DFT results

SrLa6OsBr12 in R-3
functional: r²SCAN+rVV10
convex hull distance ΔE<sub>hull</sub>: 18 meV per atom
atomization energy per atom: 4.65 eV per atom
ρ<sub>calc</sub>: 4.67 g/cm^3
heat of formation with spin-orbit effects included: -1.958 eV per atom

Cu3 F12 Hg1 Rb4 in Im-3m
functional: r²SCAN+U
convex hull distance ΔE<sub>hull</sub>: 28 meV per atom
ρ<sub>calc</sub>: 5.40 g/cm^3
heat of formation with spin-orbit effects included: -2.320 eV per atom